Calculated properties

compound & symmetry & case & functional & remark & result \\
\hline
Sr₂MnAsO₆ & #87 & - & r2SCAN+U & - & C11 327 GPa; C12 69.3 GPa; C13 111 GPa; C33 191 GPa; C44 88.7 GPa; C66 103 GPa \\
LaPd₂Bi₂ & #11 & - & r2SCAN+rVV10 & - & density of states at the Fermi level with spin-orbit coupling 0.46 per eV per atom \\
Ba3ZnPtO6 & R-3c & K on Ba's site & r2SCAN with HSE06 band edges & further charges may be stable & transition level ε(0/1-) measured from the VBM 0.63 eV; transition level ε(0/1-) measured down from the CBM 3.68 eV \\
defect chalcopyrite HgGa₂Se₄ & - & - & r2SCAN+rVV10 and r2SCAN & - & dimensionless Fröhlich coupling strength for electrons 0.516; E_b (electron polaron) 10 meV; electron polaron effective mass 0.15 mₑ; Fröhlich coupling constant α for holes 1.01; polaron binding energy E_p (holes) 20 meV; polaron-renormalised hole mass 0.71 mₑ \\